DFT results

- Sr5Ca6 (space group Immm): r²SCAN unit cell volume (22 atoms) 1107 Å³
- N3SrZr2 (space group P-3m1): r²SCAN unit cell volume (Z = 1) 81.78 Å³
- BiCuPRb5 (space group R3m): HSE unit cell volume (hexagonal axes, 24 atoms) 916.0 Å³
- NbRh2 (space group I4/mmm): r²SCAN unit cell volume (6 atoms) 90.45 Å³, volume per atom 15.07 Å³
- Ba2HfSe4 (space group P21/m): HSE unit cell volume 473.8 Å³, number of formula units Z 2
- K6OTe2 (space group Fm-3m): MS0 unit cell volume 1241 Å³, number of atoms in the cell 36
- InNb3 (space group P6_3/mmc): AM05 unit cell volume (Z = 2) 147.8 Å³
- S2SeTa6 (space group Pmmn): r2SCAN+rVV10 unit cell volume 317.7 Å³, number of formula units Z 2
- PtScSi (space group Pnma): GGA-PBE unit cell volume (Z = 4) 201.5 Å³
- thiogallate-type cadmium aluminum sulfide: HSE unit cell volume 320.6 Å³, number of formula units Z 2
- MgCdS2 (space group R3m): PBEsol+D3 unit cell volume (hexagonal axes) 281.7 Å³, number of atoms in the cell 12, volume per atom 23.47 Å³
- CoGaCr2O6 (space group R3): r2SCAN+U unit cell volume (hexagonal axes) 283.5 Å³, number of atoms in the cell 30
- AsPtSr (space group P6_3/mmc): PET-OMAD-S (machine-learned potential) unit cell volume (Z = 2) 139.3 Å³
- Fe6Ga6Y (space group Immm): GGA-PBE unit cell volume (26 atoms) 370.5 Å³
- Al4Ni3Pt (space group Cmmm): HSE unit cell volume 198.8 Å³, number of atoms in the cell 16, volume per atom 12.43 Å³
- CuGaGe (space group F-43m): r²SCAN unit cell volume 195.1 Å³, number of atoms in the cell 12, volume per atom 16.26 Å³
- CdMg4O6Zn (space group Pm): r²SCAN unit cell volume (Z = 1) 120.5 Å³
- CrHf2Ni (space group P4/mmm): r²SCAN unit cell volume 65.55 Å³, number of atoms in the cell 4, volume per atom 16.39 Å³
- AlC3SiTi5 (space group R3m): GGA-PBEsol unit cell volume (hexagonal axes, Z = 3) 375.0 Å³
- Cu2FeGeS4 (space group I-42m): SevenNet-0 (machine-learned potential) unit cell volume (16 atoms) 300.0 Å³
- NbO5Ta (space group P2/m): GGA-PBEsol unit cell volume 238.1 Å³, number of formula units Z 2, volume per atom 17.01 Å³
- perovskite potassium zinc trifluoride: r²SCAN unit cell volume (Z = 1) 66.25 Å³, volume per atom 13.25 Å³
- AgGaTe2 (silver gallium ditelluride) (space group I-42d): r2SCAN+rVV10 unit cell volume (Z = 4) 482.2 Å³
- O4SiSn (space group C2): PET-OMat-S (machine-learned potential) unit cell volume 450.0 Å³, number of formula units Z 4, volume per atom 18.75 Å³